trigonal Ag1 S2 Sc1 (P-3m1) by r²SCAN -> CBM effective mass 0.61 m₀
CaAlAtO6 (P-31c) by r²SCAN -> effective mass of conduction electrons within the a–b plane 0.59 m₀, electron effective mass m_e* along the c direction 1.6 m₀
double perovskite NaLaFeWO6, substitutional zirconium impurity at the lanthanum site (ZrLa), 1 out of 4 by optB88-vdW (remark: doubtful: it includes the strain energy of another functional's geometry) -> ΔE_sub 1.6 eV
monoclinic Bi1 Mg8 Sn2 (C2/m) by r²SCAN -> unscreened Drude plasma energy 4.64 eV, minimum unscreened plasma energy over polarizations 4.11 eV, lowest bulk plasmon energy 12.33 eV, localised surface plasmon Q factor (−ε_1/ε_2) for 633 nm light 0.48, total solar absorptance of an opaque surface 29 %, luminous transmittance of a 10 nm thick film 15 %
Ru2Ir5 (R-3m) by r²SCAN -> D_calc 19.67 g/cm3, energy above the convex hull of competing phases 69 meV per atom, cohesive energy 6.84 eV per atom, total DOS at the Fermi energy 0.99 per eV per atom
PbFCl-type BaIF, temperature: 300 K by r2SCAN+rVV10 -> lattice component of thermal conductivity (κ_l) 2.2 W/m·K, isotope-pure lattice thermal conductivity (LTC) 2.2 W/m·K, lattice thermal conductivity at a grain size of 100 nm 1.8 W/m·K, lattice component of thermal diffusivity 1.6 mm²/s, isochoric heat capacity Cv 1.40 MJ/(m³ K), anharmonic phonon line width in % of frequency (heat-capacity-weighted average) 2.8
tialite (Al2TiO5), substitutional nitrogen impurity at the oxygen site (NO), 4c site at fractional coordinates (0, 0.24, 0.25), growth optimized for forming this defect by r2SCAN with HSE06 band edges -> energy of formation for net charge 0 with the electron chemical potential at the VBM 2.89 eV, energy of formation for net charge -1 with the electron chemical potential at the VBM 4.23 eV
Bi4Ti3O12 (Pc) by r²SCAN -> calculated nonpolar reference bandgap 2.45 eV
orthorhombic Er4 Si1 Te3 (Cmmm) by r2SCAN, from the optical spectrum -> plasma frequency of the conduction electrons 3.58 eV
rhombohedral Cs1 La1 Te2 (R-3m) by Boltzmann equation in r2SCAN+rVV10 -> off-diagonal fraction κ_OD/κ_L at 300 K (BTE, r2SCAN) 3.08 %, ratio of maximum to minimum directional lattice thermal conductivity at 300 K from the Boltzmann transport equation with the r2SCAN functional 1.24, lowest directional κ_L at 300 K (r2SCAN, phonon BTE) 1.68 W/m·K, mean phonon Γ/ω at 300 K (r2SCAN BTE) 1.78 %, direction-averaged lattice contribution to the thermal conductivity at 300 K from Boltzmann transport theory at the r2SCAN level 1.95 W/m·K
Ga(IO3)3 (P63), N on O's site, site 6c at 0.13 0.55 0.79, in equilibrium with the phases into which the crystal would decompose by r2SCAN with HSE06 band edges (remark: further charges may be stable) -> formation energy ΔE_f with the Fermi level at the center of the bandgap 5.17 eV
monoclinic Bi3 Ca3 Rh1 (C2/m) by r2SCAN+rVV10 -> ρλ along the worst axis 68.2 ×10⁻¹⁶ Ω m²
Ti4CN3 (P-3m1) by GGA-PBEsol (remark: without LO-TO splitting) -> maximum zone-center phonon frequency (no LO-TO splitting) 742 cm⁻¹
orthorhombic Al5 Sc6 Zn1(010) (Cmmm), 14.2 Å thick layer by HSE -> electronic density of states near the Fermi level (within about 0.2 eV) 0.375 states/eV per atom
cubic In1 Mg1 Rh1 Zr1 (F-43m) by N12-SX -> electronic density of states near the Fermi level (within about 0.2 eV) 0.382 states/eV per atom, average band velocity magnitude at E_F 5.022 10⁵ m/s
C13H17Cl2NO (P21) by r2SCAN+rVV10 shifted to the HSE06 gap -> lowest photon energy with direct absorption coefficient α_dir ≥ 1 μm⁻¹ 5.11 eV, calculated E_onset − E_g 0.02 eV, lowest photon energy with direct absorption coefficient α_dir ≥ 10 μm⁻¹ 5.35 eV, absorption coefficient at 589 nm from direct transitions 0.00 per μm, ideal solar cell efficiency for a 0.5 μm thick absorber with direct absorption only 0.0 %